Simulation summary

1. Pd(100) [Fm-3m] on LaSeF(10-10) [P63/mmc]: r2SCAN+rVV10 (remark: this method failed a lab check: work of separation) work of separation W_sep 0.562 J m⁻²
2. Hg(NH2)Br [Pmma]: rev-vdW-DF2 net spin moment 0.00 μB/atom